DFT results

compound  symmetry  system  functional  remark  result
Gd1.5Bi0.5Sn2O7  Fd-3m  random alloy  r²SCAN  The cell didn't keep the structure that is given, since the atoms of one kind of site moved 0.09 Å together, so its values are those of a distorted form  mean Gd–O bond distance in the given structure 2.47 angstrom; mean Bi–O bond distance in the given structure 2.53 angstrom
Fe$_{0.746}$Pt$_{0.254}$  Fm$\bar{3}$m  random-alloy phase  r²SCAN  The cell didn't keep the structure that is given, since it was strained by 25%, so its values are those of a distorted form  average Fe–Fe bond length 2.68 angstrom; mean Fe–Pt bond distance in the given structure 2.70 angstrom; average Pt–Pt bond length 2.81 angstrom